{"formula": "YWB4", "sg": "Pbam, orthorhombic", "xc": "a learned potential, on slabs that it relaxed and DFT didn't", "average surface energy of the equilibrium crystal shape from slabs relaxed with a machine-learned potential rather than DFT [J/m^2]": 2.92, "surface area share of the dominant form in the equilibrium morphology (slabs relaxed by ML potential, not DFT) [%]": 33, "flatness of the equilibrium crystal shape from slabs relaxed with a machine-learning potential rather than DFT": 1.03, "Wulff shape elongation (MLIP-relaxed slabs, no DFT relaxation)": 1.036, "Wulff particle sphericity Ψ (surface slabs relaxed by a machine-learning force field, not DFT)": 0.95}
{"formula": "In2SeS2", "sg": "Pbcn", "xc": "a learned potential, on slabs that it relaxed and DFT didn't", "average surface energy of the equilibrium crystal shape from slabs relaxed with a machine-learned potential rather than DFT [J/m^2]": 0.49, "surface area share of the dominant form in the equilibrium morphology (slabs relaxed by ML potential, not DFT) [%]": 64, "flatness of the equilibrium crystal shape from slabs relaxed with a machine-learning potential rather than DFT": 1.24, "Wulff shape elongation (MLIP-relaxed slabs, no DFT relaxation)": 1.05, "Wulff particle sphericity Ψ (surface slabs relaxed by a machine-learning force field, not DFT)": 0.93}